Task: estimate the PET-MAD-S 1.6 (machine-learned potential) result for LuZnAsO [P4/nmm].
Answer: elastic constant C44 18.81 GPa, Poisson's ratio (Hill average) 0.312, longitudinal speed of sound in a polycrystal 3.941 km/s, transverse speed of sound in a polycrystal 2.061 km/s and elastic Debye temperature 269.6 K

Task: estimate the MACE-MPA-0 (machine-learned potential) result for Al7P4As3 [R3m].
Answer: elastic constant C44 35.34 GPa, Poisson's ratio (Hill average) 0.308, Vickers hardness (empirical estimate) 6.022 GPa, longitudinal speed of sound in a polycrystal 7.004 km/s, transverse speed of sound in a polycrystal 3.692 km/s and elastic Debye temperature 440.0 K

Q: What does SevenNet-0 (machine-learned potential) give for CaMoN2 [P6_3/mmc]?
A: The elastic constant C44 is 121.8 GPa, the Poisson's ratio (Hill average) is 0.370, the longitudinal speed of sound in a polycrystal is 8.967 km/s, the transverse speed of sound in a polycrystal is 4.069 km/s and the elastic Debye temperature is 619.5 K.

Task: estimate the PET-OMat-S (machine-learned potential) result for Ag2NiSn [P3m1].
Answer: elastic constant C44 19.59 GPa, Poisson's ratio (Hill average) 0.415, longitudinal speed of sound in a polycrystal 3.312 km/s, transverse speed of sound in a polycrystal 1.260 km/s and elastic Debye temperature 162.2 K

Task: estimate the MACE-MPA-0 (machine-learned potential) result for Hg7Ag2 [P-31m] (using the Au7Ag2 cell parameters).
Answer: elastic constant C44 17.11 GPa, Poisson's ratio (Hill average) 0.434, longitudinal speed of sound in a polycrystal 3.453 km/s, transverse speed of sound in a polycrystal 1.177 km/s and elastic Debye temperature 151.9 K

Q: What does PET-OMat-S (machine-learned potential) give for SrLa2 [I4/mmm]?
A: The elastic constant C44 is 14.33 GPa, the Poisson's ratio (Hill average) is 0.277, the longitudinal speed of sound in a polycrystal is 2.596 km/s, the transverse speed of sound in a polycrystal is 1.441 km/s and the elastic Debye temperature is 137.4 K.

Task: estimate the SevenNet-0 (machine-learned potential) result for HfTiWPd [P4mm].
Answer: elastic constant C44 21.84 GPa, Poisson's ratio (Hill average) 0.447, longitudinal speed of sound in a polycrystal 3.940 km/s, transverse speed of sound in a polycrystal 1.224 km/s and elastic Debye temperature 160.4 K

Q: What does PET-OMat-S (machine-learned potential) give for Ag2Cu7 [P-31m]?
A: The elastic constant C44 is 33.19 GPa, the Poisson's ratio (Hill average) is 0.372, the longitudinal speed of sound in a polycrystal is 4.322 km/s, the transverse speed of sound in a polycrystal is 1.951 km/s and the elastic Debye temperature is 276.9 K.

Task: estimate the DFT-HSE06 result for Rb2BaSnI6 [R3].
Answer: elastic constant C44 5.90 GPa, highest zone-centre vibration of the computed cell 102.6 cm⁻¹, Poisson's ratio (Hill average) 0.357, longitudinal speed of sound in a polycrystal 2.234 km/s, transverse speed of sound in a polycrystal 1.053 km/s and elastic Debye temperature 94.73 K

Task: estimate the DFT-r2SCAN result for CdGaAsSe [R3m].
Answer: elastic constant C44 24.29 GPa, Poisson's ratio (Hill average) 0.296, longitudinal speed of sound in a polycrystal 4.248 km/s, transverse speed of sound in a polycrystal 2.288 km/s and elastic Debye temperature 258.3 K